Computed values

When defect chalcopyrite CdAl2Te4 (I-4) is calculated with r2SCAN+rVV10 and r2SCAN, the elastic stiffness constant C<sub>11</sub> is 48.4 GPa, the elastic stiffness constant C<sub>12</sub> is 21.2 GPa, the elastic stiffness constant C<sub>13</sub> is 28.0 GPa, the elastic stiffness constant C<sub>33</sub> is 48.2 GPa, the elastic stiffness constant C<sub>44</sub> is 26.7 GPa and the elastic stiffness constant C<sub>66</sub> is 22.5 GPa.

When Ca2Ga2Sn (Cmmm) is calculated with r2SCAN, the average Bader charge of Ca is 1.32 e, the average Bader charge of Ga is -0.74 e and the average Bader charge of Sn is -1.16 e.

When Zn<sub>4</sub>Se<sub>3</sub>S (I-42m) is calculated with r2SCAN, the density ρ is 5.03 g/cm^3 and the formation energy with respect to competing phases is 5 meV/atom.

We ran r2SCAN+rVV10 on CoSnSe3 (P21/m) and found that its Fermi-level density of states g(E<sub>F</sub>) in the presence of SOC is 0.33 per eV per atom.

We ran r2SCAN on Sr<sub>2</sub>SnBr<sub>8</sub> (C2/m) and found that its E<sub>form</sub> is -1.72 eV/atom.

We ran HSE03+SOC on the (010) surface of ScTaCo2Bi2 (Pmn21) (8.6 Å film) and found that its surface ionization potential (IP) is 4.26 eV.

We ran r2SCAN on neutral V<sub>K</sub> in KGaH<sub>2</sub> (Cmcm) (K-rich) and found that its formation energy before geometry optimization is 2.13 eV.

In experiments on TiO2 (phase not stated), the formation enthalpy is -938.7 kJ/mol (298 K). When TiO<sub>2</sub>(B) is calculated with SevenNet-l3i5 (machine-learned potential), the E<sub>form</sub> is -3.06 eV/atom.

We ran r2SCAN on La<sub>2</sub>PtCuZn<sub>4</sub> (Amm2) and found that its average Bader charge of La is 1.40 e, its average Bader charge of Pt is -1.42 e, its average Bader charge of Cu is -0.66 e and its average Bader charge of Zn is -0.18 e.

We ran PET-OMat-S (machine-learned potential) on Zr<sub>8</sub>Cr (I4/mmm) and found that its E<sub>form</sub> is 0.13 eV/atom.

When C<sub>18</sub>H<sub>12</sub>B<sub>2</sub>O<sub>4</sub> (P2<sub>1</sub>2<sub>1</sub>2) is calculated with r2SCAN+rVV10, the E<sub>form</sub> is -0.29 eV/atom.

When FeGa (R-3m) (at 600 K) is calculated with r2SCAN, the upper cut-off frequency enclosing 50% of the integrated spectral thermal conductivity κ(ω) is 51 cm^-1 and the upper cut-off frequency enclosing 90% of the integrated spectral thermal conductivity κ(ω) is 148 cm^-1.